Calculated properties

- Mo$_{4}$Pt$_{5}$Pd [P4/mmm]: r2SCAN+SOC conventional cell volume (Z = 1) 151.2 Å³
- Ti$_{9}$Nb [P$\bar{6}$m2]: GGA-PBEsol unit cell volume 167.6 Å³, number of atoms in the cell 10
- Co$_{2}$Ni [Cm]: EAM (force field) conventional cell volume (Z = 4) 137.6 Å³, volume per atom 11.46 Å³
- Y2ScIn3Al2N8 [Pm]: PET-MAD-S 1.6 (machine-learned potential) volume of the conventional unit cell (16 atoms) 188.9 Å³
- TaNiPdAu [F222]: SevenNet-0 (machine-learned potential) (remark: doubtful: it relaxed to a cell whose proportions differ from the given one's by over 8%) unit cell volume 243.2 Å³, number of formula units Z 4
- Ru$_{3}$Ni$_{5}$Ge$_{2}$Si$_{2}$ [P3m1]: MACE-MPA-0 (machine-learned potential) unit cell volume (12 atoms) 146.6 Å³, volume per atom 12.22 Å³
- Ir3V2O10 [P42/mnm]: r²SCAN unit cell volume 308.7 Å³, number of atoms in the cell 30, volume per atom 10.29 Å³
- delafossite CuCoO$_{2}$: vdW-DF-cx unit cell volume (hexagonal axes) 117.1 Å³, number of atoms in the cell 12, volume per atom 9.762 Å³
- K$_{2}$PdBi$_{2}$ [Cmmm]: r²SCAN volume of the unit cell 334.8 Å³, number of formula units Z 2
- Sc$_{2}$HfGa$_{2}$ [P4/mbm]: r²SCAN unit cell volume (10 atoms) 198.8 Å³
- WRh2Al [P4/mmm]: GGA-PBEsol unit cell volume 55.11 Å³, number of atoms in the cell 4
- cubic perovskite thallium manganese chloride: r2SCAN+rVV10 unit-cell volume (Z = 1) 122.3 Å³
- Cu$_{2}$Ni$_{4}$(TeO$_{6}$)(TeO$_{3}$)$_{2}$ [P$\bar{1}$]: r2SCAN+U unit-cell volume 263.3 Å³, number of atoms in the cell 21
- MgCdTe$_{2}$ [P$\bar{4}$m2]: r2SCAN+D3(BJ) volume of the conventional unit cell 134.9 Å³, number of atoms in the cell 4, volume per atom 33.73 Å³
- Ti$_{3}$Zn [P6$_{3}$/mmc]: GGA-PBEsol unit cell volume (8 atoms) 125.2 Å³
- B$_{3}$N$_{2}$As [R32]: GFN1-xTB (tight binding) (remark: doubtful: it relaxed to a cell whose proportions differ from the given one's by over 8%) unit cell volume (hexagonal axes, Z = 6) 433.2 Å³